{"formula": "Hf₂WAg", "sg": "P4/mmm, #123", "xc": "PET-MAD-S 1.6 (machine-learned potential)", "bulk modulus K [GPa]": 129}